Calculated properties

DFT-PBEsol predicts that Ti6O (P-31m) ((11-20) in-plane biaxial strain of +1%) has a frequency of the lowest Γ-point optical mode (negative values denote imaginary frequencies) of 140.9 1/cm.

PET-OMat-S (machine-learned potential) predicts that MnPtBr6 (R-3) (remark: not the ground state) has a frequency of the lowest Γ-point optical mode (negative values denote imaginary frequencies) of 57.07 1/cm.

DFT-PBEsol gives ScHfCu4 (P4/mmm) a frequency of the lowest Γ-point optical mode (negative values denote imaginary frequencies) of 91.31 1/cm, an e-ph resistivity at room temperature (I ∥ ab) of 20.80 uOhm cm, a c-axis resistivity due to electron-phonon scattering at room temperature of 66.08 uOhm cm, an electron-phonon interaction constant lambda of 0.299 and a mean free path of electrons at room temperature of 7.664 nm.

DFT-PBEsol predicts that ordered Mg0.5Cd0.5O (R3m) has a frequency of the lowest Γ-point optical mode (negative values denote imaginary frequencies) of 84.51 1/cm.

DFT-PBEsol predicts that LaAgMo2O8 (I-4) (at 10 GPa) has a frequency of the lowest Γ-point optical mode (negative values denote imaginary frequencies) of 68.99 1/cm, a mean high-frequency relative permittivity of 5.819, an isotropically averaged refractive index n(λ → ∞) of 2.412 and a birefringence Δn (n_e − n_o) of -0.065.

DFT-PBEsol gives CrFe2Cu (I4/mmm) (remark: doubtful) a frequency of the lowest Γ-point optical mode (negative values denote imaginary frequencies) of 170.7 1/cm.

DFT-r2SCAN predicts that L12 Fe3Ga ([001]–[110] shear strain: +3%) has a frequency of the lowest Γ-point optical mode (negative values denote imaginary frequencies) of 198.5 1/cm.

DFT-r2SCAN predicts that SiO2 (Ibam) (-3.6% biaxial strain in the (010) plane) has a frequency of the lowest Γ-point optical mode (negative values denote imaginary frequencies) of -82.41 1/cm, a mean high-frequency relative permittivity of 2.416 and an isotropically averaged refractive index n(λ → ∞) of 1.554. Measurements on unstrained SiO2 (phase not stated) find a refractive index of 1.55 (average index). Measurements on unstrained SiO2 (α-quartz, P3121) find an electronic permittivity of 2.4.

DFT-r2SCAN predicts that CsScSTe (R3m) has a frequency of the lowest Γ-point optical mode (negative values denote imaginary frequencies) of 57.21 1/cm, a mean high-frequency relative permittivity of 6.546 and an isotropically averaged refractive index n(λ → ∞) of 2.558.

PBEsol+D4 gives infinite-layer barium cuprate a frequency of the lowest Γ-point optical mode (negative values denote imaginary frequencies) of 138.8 1/cm.

rVV10 gives SnSbAs2 (R3m) a frequency of the lowest Γ-point optical mode (negative values denote imaginary frequencies) of 27.27 1/cm.

DFT-r2SCAN predicts that Sr2TaNO3 (Cmcm) has a frequency of the lowest Γ-point optical mode (negative values denote imaginary frequencies) of -62.17 1/cm.

DFT-PBEsol gives Sn5Si2C (Cmm2) a frequency of the lowest Γ-point optical mode (negative values denote imaginary frequencies) of -67.10 1/cm.

DFT-r2SCAN gives In2ZnHfN4 (Pm) a frequency of the lowest Γ-point optical mode (negative values denote imaginary frequencies) of 81.55 1/cm.

DFT-PBEsol gives LaPt3Ga4 (P4/mmm) a frequency of the lowest Γ-point optical mode (negative values denote imaginary frequencies) of 50.72 1/cm.

DFT-HSE06 predicts that InGaAl2Sb2As2 (Cm) (+3.6% uniaxial strain along [010]) has a frequency of the lowest Γ-point optical mode (negative values denote imaginary frequencies) of 46.40 1/cm.

MACE-MPA-0 (machine-learned potential) predicts that WCrIr6 (P4/mmm) has a frequency of the lowest Γ-point optical mode (negative values denote imaginary frequencies) of 107.7 1/cm.

DFT-HSE06 gives CuAlBr4 (I-4) (on the lattice of CuAlCl4) a frequency of the lowest Γ-point optical mode (negative values denote imaginary frequencies) of 49.31 1/cm.

DFT-r2SCAN gives yttrium oxyfluoride (P4/nmm) a frequency of the lowest Γ-point optical mode (negative values denote imaginary frequencies) of 125.1 1/cm.

PET-OMat-S (machine-learned potential) predicts that Hf3Ni (Cmcm) has a frequency of the lowest Γ-point optical mode (negative values denote imaginary frequencies) of 48.24 1/cm.

PET-MAD-S 1.6 (machine-learned potential) gives Rb2PbCd2Te4 (C2/m) (in the unit cell of Rb2PbCd2Se4) a frequency of the lowest Γ-point optical mode (negative values denote imaginary frequencies) of 41.85 1/cm.

MACE-MPA-0 (machine-learned potential) predicts that CaMg2P2O8 (P-3) has a frequency of the lowest Γ-point optical mode (negative values denote imaginary frequencies) of 98.14 1/cm.

SG4 gives L12 HfPt3 ((001) in-plane biaxial strain of -2.25%, no out-of-plane cell relaxation) a frequency of the lowest Γ-point optical mode (negative values denote imaginary frequencies) of 128.0 1/cm.

DFT-HSE06 gives PdP2O6 (Pmna) ([100] axis strained uniaxially by +3%) a frequency of the lowest Γ-point optical mode (negative values denote imaginary frequencies) of 49.49 1/cm.